Computed values

With DFT-r2SCAN, we obtain for Be$_5$ZnZr$_3$ (space group #189) a volume of the conventional unit cell of 128.0 Å³, a number of formula units Z of 1 and a volume per atom of 14.22 Å³.

With WC, we obtain for Ga2PAs (space group Cm) a volume of the conventional unit cell of 523.4 Å³ and a number of atoms in the cell of 24.

Calculations on Sn2PtS6 (space group C2/m) with r²SCAN+D3(BJ) yield a volume of the conventional unit cell of 388.8 Å³, a number of atoms in the cell of 18 and a volume per atom of 21.60 Å³.

Calculations on AlK$_3$Te$_3$ (space group #14) with r²SCAN+rVV10 yield a volume of the conventional unit cell of 1034 Å³ and a number of atoms in the cell of 28.